Calculated properties

| compound | space group | system | functional | remark | result |
|---|---|---|---|---|---|
| MgAgZn | Imma, #74 | - | r2SCAN meta-GGA | - | unscreened intraband plasma energy 6.55 eV; smallest principal Drude plasma energy ħω_p 5.97 eV; lowest plasmon energy 9.55 eV; plasmonic figure of merit −ε′/ε″ at 633 nm 1.1; solar absorptance at zero transmittance 25 %; light transmittance τv of a 10 nm layer 23 % |
| NaFeInF6 | P42nm, #102 | - | HSE06 hybrid DFT | - | theoretical smallest valence-to-conduction band separation at the same k-point 2.68 eV |
| LaRuAsO | P4/nmm, #129 | - | r2SCAN meta-GGA | - | CIELAB lightness L* 72; CIELAB a* 5; CIELAB yellow-blue coordinate b* 9; chroma C* 10 |
| Ca3AlP3 | Pnma | O on P's site, site 4c at 0.1 0.25 0.88, in the growth that favours it most | r2SCAN with HSE06 band edges | - | ΔEf(q = +1) with the Fermi energy at the VBM -0.26 eV; ΔEf(q = 0) with the Fermi energy at the VBM 1.28 eV; ΔEf(q = -1) with the Fermi energy at the VBM 3.05 eV |
| Ca3SbBO3 | P63/mmc | N on O's site, in the growth that favours it most | r2SCAN with HSE06 band edges | further charges may be stable | ΔEf(q = 0) with the Fermi energy at the VBM 1.70 eV; ΔEf(q = -1) with the Fermi energy at the VBM 2.29 eV |
| HfRh6Al5 | Cmmm | - | r2SCAN meta-GGA | - | CIELAB lightness L* 72; CIELAB a* 1; CIELAB yellow-blue coordinate b* 3; chroma C* 3 |
| BaSrAs | P21/m, #11 | - | r2SCAN+rVV10 | - | net spin moment 0.04 μB per atom |
| amorphous Zr0.9Mg0.1O1.9/4H-SiC insulator-semiconductor interface | - | - | r2SCAN with hybrid band edges | a learned potential made the glass | hole tunneling barrier 2.031 eV |
| Tl4PaU3O12 | Im-3m, #229 | - | r2SCAN+U | - | hull distance 0.0 meV/atom; volumetric mass density 9.90 g/cm3 |
| BiInS2 | P2, #3 | - | r2SCAN+rVV10 | - | ε2 at 0.5 eV excluding the intraband (Drude) term 2.3; ε2 at 0.75 eV excluding the intraband (Drude) term 3.5; ε2 at 1 eV excluding the intraband (Drude) term 26; ε2 at 1.25 eV excluding the intraband (Drude) term 12; ε2 at 1.5 eV excluding the intraband (Drude) term 6.0; ε2 at 2 eV excluding the intraband (Drude) term 4.9 |
| CsBC2F8 | P21/m, #11 | - | r2SCAN meta-GGA | - | average QTAIM atomic volume of Cs 36.0 Å^3; average QTAIM atomic volume of B 1.6 Å^3; average QTAIM atomic volume of C 5.2 Å^3; average QTAIM atomic volume of F 15.8 Å^3 |
| Ar (100)/RbAlF4 (001) junction | - | - | r2SCAN+rVV10 | - | ideal work of separation (W_sep) 0.0632 J/m²; minimum atom–atom distance between film and substrate 3.88 Å; interface dipole Δ -0.0160 eV |
| K2Sb2SSe3 | P1, #1 | at 6 GPa | DFT (PBEsol) | - | me* 0.30 m_0 |
| RhIr2 | P-3m1, #164 | - | r2SCAN meta-GGA | - | EFG asymmetry parameter η at the Rh site 0.00 |
| MgAuF5 | P-1, #2 | neutral F vacancy (site 2 of 3), 28-atom host supercell | DSH | doubtful | theoretical widest band gap in the vicinity of the Fermi level 6.231 eV |
| CuMgVO4 | Cmcm, #63 | gap: G0W0, wavelength: 248, period: 100, width: 30, height: 150 | r2SCAN with the gap of G₀W₀@r2SCAN, with independent particles | - | film refractive index at 248 nm 1.79; optical constant k of the film at 248 nm 0.57 |